Computed values

Formula & Symmetry & Theory & Result \\
\hline
NaAuF2 & P63/mmc, no. 194 & PET-MAD-S 1.6 (machine-learned potential) & volume of the conventional unit cell (8 atoms) 105.3 Å³; volume per atom 13.17 Å³ \\
Lu4PbC2Sb & Pmma, no. 51 & r2SCAN+rVV10 & volume of the conventional unit cell (Z = 2) 325.0 Å³; volume per atom 20.31 Å³ \\
BeO & Fm-3m, no. 225 & GGA-PBEsol & volume of the conventional unit cell (8 atoms) 47.16 Å³ \\
PbGeSi6C6Sn2 & Pm, no. 6 & GGA-PBE & volume of the conventional unit cell (Z = 1) 258.2 Å³; volume per atom 16.14 Å³ \\
Ni3RhSe8 & P-3m1, no. 164 & r2SCAN+rVV10 & volume of the conventional unit cell 221.8 Å³; number of atoms in the cell 12; volume per atom 18.48 Å³ \\
Au3Sn6BiSb2 & C2/m, no. 12 & GGA-PBEsol & volume of the conventional unit cell 610.9 Å³; number of formula units Z 2 \\
tetragonal BaO2 & I4/mmm & GGA-PBE & volume of the conventional unit cell (Z = 2) 103.3 Å³ \\
α-Sn & Fd-3m & MACE-MPA-0 (machine-learned potential) & volume of the conventional unit cell 286.4 Å³; number of atoms in the cell 8; volume per atom 35.80 Å³ \\
TiNb2Al & P4/mmm, no. 123 & r²SCAN & volume of the conventional unit cell 68.44 Å³; number of formula units Z 1 \\
TiV3S8 & Immm, no. 71 & GGA-PBEsol & volume of the conventional unit cell (Z = 2) 414.1 Å³ \\
TiVSi4 & F222 & AM05 & volume of the conventional unit cell 312.1 Å³; number of atoms in the cell 24 \\
alpha-Zr & P63/mmc, no. 194 & MEAM (force field) & volume of the conventional unit cell 46.33 Å³; number of atoms in the cell 2 \\
CsK4CuO2Se & P4/mmm, no. 123 & GGA-PBEsol & volume of the conventional unit cell 255.6 Å³; number of atoms in the cell 9 \\
ScInAlN3 & I4mm, no. 107 & GGA-PBE & volume of the conventional unit cell (12 atoms) 134.1 Å³; volume per atom 11.18 Å³ \\
TiMoCo4 & F-43m, no. 216 & PET-OMat-S (machine-learned potential) & volume of the conventional unit cell 289.5 Å³; number of atoms in the cell 24; volume per atom 12.06 Å³ \\
Nb5As2P3 & P-6m2, no. 187 & HSE & volume of the conventional unit cell 163.0 Å³; number of formula units Z 1; volume per atom 16.30 Å³ \\
Hf3ZrS8 & P-3m1 & rVV10 & volume of the conventional unit cell 273.6 Å³; number of atoms in the cell 12; volume per atom 22.80 Å³ \\
Zr6Zn2P & P-62m, no. 189 & GGA-PBEsol & volume of the conventional unit cell (Z = 1) 172.8 Å³ \\
MnSeF & P3m1, no. 156 & r2SCAN+rVV10 & volume of the conventional unit cell 52.38 Å³; number of atoms in the cell 3 \\
C10S2Cl6 & Pc & r2SCAN+rVV10 & volume of the conventional unit cell (Z = 2) 604.8 Å³ \\
ZrNbAl6 & P4/mmm, no. 123 & r²SCAN & volume of the conventional unit cell 132.7 Å³; number of formula units Z 1 \\
Ta3Co2NiSi3 & P3m1, no. 156 & PET-OMat-S (machine-learned potential) & volume of the conventional unit cell (9 atoms) 136.7 Å³; volume per atom 15.18 Å³ \\
CaZr4Zn5 & P4/mmm & r²SCAN & volume of the conventional unit cell (10 atoms) 192.8 Å³; volume per atom 19.28 Å³ \\
RuAgPt2 & P3m1, no. 156 & GGA-PBE & volume of the conventional unit cell 62.60 Å³; number of formula units Z 1 \\